Simulation summary

Crystal	Symmetry	Theory	Result
Au2 Si2 Sr1	I4/mmm	r2SCAN	worst-axis ρ0λ 15.3 ×10⁻¹⁶ Ω m²
Mg1 Pd1 Pt1	Pm	r2SCAN	worst-axis ρ0λ 17.9 ×10⁻¹⁶ Ω m²
Ca2 Ge1 Pt4 Si3	P-4m2	r2SCAN	worst-axis ρ0λ 74.2 ×10⁻¹⁶ Ω m²
Ag1 Cu1 Sn2 Sr1	I-4m2	r2SCAN	worst-axis ρ0λ 17.8 ×10⁻¹⁶ Ω m²
ScPdPt	P63/mmc	r2SCAN	worst-axis ρ0λ 14.3 ×10⁻¹⁶ Ω m²
Cu3 Mn1	I4/mmm	r2SCAN	worst-axis ρ0λ 41.3 ×10⁻¹⁶ Ω m²
Al1 Co2 Zr6	Immm	r2SCAN	worst-axis ρ0λ 37.2 ×10⁻¹⁶ Ω m²
B2 Co3 Zr1	R-3m	r2SCAN	worst-axis ρ0λ 31.0 ×10⁻¹⁶ Ω m²
Al3 Ge2 Rh1 Zr3	P-62m	r2SCAN	worst-axis ρ0λ 45.1 ×10⁻¹⁶ Ω m²
BaMg4Zn2	Cmmm	r2SCAN	worst-axis ρ0λ 17.1 ×10⁻¹⁶ Ω m²
Ge2 Nb1 Sc2 Ta1	P-4m2	r2SCAN	worst-axis ρ0λ 30.4 ×10⁻¹⁶ Ω m²; current spin polarization 28 %
B3 Fe1 Ti1	Cmcm	r2SCAN	worst-axis ρ0λ 34.1 ×10⁻¹⁶ Ω m²